DFT results

Crystal  Symmetry  Functional  Remark  Result
SI2  P42/mnm  MACE-MPA-0+D3(BJ) (machine-learned potential)  -  unit cell volume 221.3 Å³; number of formula units Z 2
ZnHo2BaO5  Pnma  r²SCAN  -  unit-cell volume (Z = 4) 490.0 Å³; volume per atom 13.61 Å³
RuTa3N4  P-6m2  r²SCAN  -  conventional cell volume (Z = 1) 86.01 Å³; volume per atom 10.75 Å³
Ge3O4  P2_1/c  r2SCAN+rVV10  -  unit cell volume 178.4 Å³; number of formula units Z 2
InSiS3  P-31m  r2SCAN+rVV10  -  volume of the conventional unit cell 218.1 Å³; number of atoms in the cell 10
AlGaBaTe4  P4/nbm  PBEsol  -  conventional cell volume 472.4 Å³; number of formula units Z 2
FeVP  Pnma  r²SCAN  -  cell volume 135.2 Å³; number of formula units Z 4
PrAsO4 (praseodymium arsenate)  I4_1/a  r²SCAN  -  cell volume V (Z = 4) 311.5 Å³; volume per atom 12.98 Å³
PdCu5  P-62m  r²SCAN  -  unit-cell volume 72.67 Å³; number of atoms in the cell 6
Al3As2Sb  I-4m2  PET-MAD-S 1.6 (machine-learned potential)  -  unit cell volume 300.3 Å³; number of formula units Z 2; volume per atom 25.03 Å³
V4FeS4  I4/m  r²SCAN  -  unit cell volume (Z = 2) 250.8 Å³
Co7Nb2  C2/m  r²SCAN  doubtful  unit-cell volume 219.9 Å³; number of formula units Z 2
Ti4AuS8  F-43m  r²SCAN  -  unit-cell volume 1032 Å³; number of formula units Z 4
Cs2ZnGe3S8  P21/c  AM05  -  unit cell volume (56 atoms) 1692 Å³
halite (sodium chloride)  -  r²SCAN  doubtful  volume of the conventional unit cell (Z = 4) 173.8 Å³
Pu2NiKS4  Cmcm  r²SCAN  -  unit cell volume (Z = 4) 750.7 Å³; volume per atom 23.46 Å³
Sm2SbN  P4/nmm  r²SCAN  -  conventional cell volume 195.4 Å³; number of atoms in the cell 8
NbThC2  R-3m  r²SCAN  -  cell volume (hexagonal axes) 174.6 Å³; number of atoms in the cell 12
AuBaSi2P3  P2_1/m  PBEsol  -  unit cell volume (Z = 2) 315.5 Å³
NbZrN2  C2/m  optB86b-vdW  -  volume of the unit cell 91.45 Å³; number of atoms in the cell 8
InNa  Fd-3m  AM05+SOC  -  unit-cell volume (Z = 8) 396.0 Å³
ScNaS2O8  P-3m1  r²SCAN  -  cell volume 156.3 Å³; number of atoms in the cell 12
K2TiS3  Cmc21  PBE  -  unit-cell volume 655.2 Å³; number of formula units Z 4; volume per atom 27.30 Å³
PtRu7  P-6m2  WC  -  conventional cell volume (8 atoms) 109.3 Å³; volume per atom 13.67 Å³
Ag2CO3 (silver carbonate)  P2_1/m  r2SCAN+rVV10  -  volume of the conventional unit cell (12 atoms) 145.0 Å³
Be2Cd3Se4Te  R3m  r²SCAN  -  volume of the unit cell (hexagonal axes, Z = 3) 757.3 Å³
BiAsCr2O6  R3  PET-OMat-S (machine-learned potential)  -  cell volume (hexagonal axes) 378.6 Å³; number of formula units Z 3
MnBaSb2  I4/mmm  r²SCAN  -  unit-cell volume 496.2 Å³; number of atoms in the cell 16
ZnFeGe2O6  R3  r²SCAN  -  unit cell volume (hexagonal axes, 30 atoms) 300.3 Å³
In3V2As3  R32  PBEsol  -  unit cell volume (hexagonal axes) 460.3 Å³; number of formula units Z 3
PdRhNb2  P4/mmm  r²SCAN  -  unit cell volume 63.48 Å³; number of atoms in the cell 4
AgNO3 (silver nitrate)  R3c  PBEsol  -  conventional cell volume (hexagonal axes, 30 atoms) 380.9 Å³